Computed values

formula	space group	functional	result
MnCoPdAl	F-43m	DFT (r2SCAN)	cell volume 210.7 Å³; number of atoms in the cell 16
SrLaCuO4	I4mm	DFT (r2SCAN)	cell volume (14 atoms) 183.4 Å³
Cu3SiTe4	I-42m	DFT (PBEsol)	cell volume 401.1 Å³; number of atoms in the cell 16; volume per atom 25.07 Å³
Th2SI2	R-3m	optB88-vdW	cell volume (hexagonal axes, Z = 3) 484.8 Å³
Sn3WN6	Cmc2_1	DFT (PBEsol)	cell volume 510.5 Å³; number of atoms in the cell 40
Y3Sc3Al2N8	R3m	PET-OMat-S (machine-learned potential)	cell volume (hexagonal axes) 572.8 Å³; number of formula units Z 3
LiCoSc2	Fm-3m	WC	cell volume (Z = 4) 257.4 Å³; volume per atom 16.08 Å³
fluorite-type PtSn2	-	DFT (PBEsol)	cell volume (Z = 4) 267.6 Å³
InGaSbAs	Pmm2	DFT (PBEsol)	cell volume 115.5 Å³; number of atoms in the cell 4
BaMgBiF	P4/nmm	PET-MAD-S 1.6 (machine-learned potential)	cell volume (Z = 2) 215.7 Å³; volume per atom 26.96 Å³
TiVSnC	P63mc	DFT (PBEsol)	cell volume 110.6 Å³; number of formula units Z 2
Fe4Si3Ge5	C2	PET-OMat-S (machine-learned potential)	cell volume 388.5 Å³; number of formula units Z 2
Cd2ZnTe3	P3m1	AM05	cell volume (6 atoms) 195.2 Å³; volume per atom 32.54 Å³
ReRuSiP	Pmc2_1	DFT (r2SCAN)	cell volume (Z = 2) 108.8 Å³
BeZn2Te3	Imm2	optB88-vdW	cell volume 323.6 Å³; number of formula units Z 2
CoPt2Ni9	Cmmm	DFT (PBE)	cell volume 283.0 Å³; number of formula units Z 2